Computed values

* orthorhombic Fe4ZrAs2 in Pnnm: DFT-r2SCAN conventional cell volume (Z = 2) 197.8 Å³
* TaS2 in P-3m1: DFT-PBE conventional cell volume (Z = 1) 66.60 Å³
* BaSe2S in P-421m: r²SCAN+rVV10 conventional cell volume 219.2 Å³, number of atoms in the cell 8, volume per atom 27.40 Å³
* InTeCl in P21/c: r²SCAN+rVV10 conventional cell volume (24 atoms) 756.2 Å³, volume per atom 31.51 Å³
* SrMg5Ga2 in Immm: PET-OMAD-S (machine-learned potential) conventional cell volume 377.8 Å³, number of atoms in the cell 16
* Zr2Hf2S7Se in Cm: DFT-r2SCAN conventional cell volume 570.1 Å³, number of formula units Z 2
* LiMnVI6 in P312: r²SCAN+U+rVV10 conventional cell volume 293.2 Å³, number of formula units Z 1
* zircon-type ScAsO4: r²SCAN+D4 conventional cell volume (24 atoms) 274.6 Å³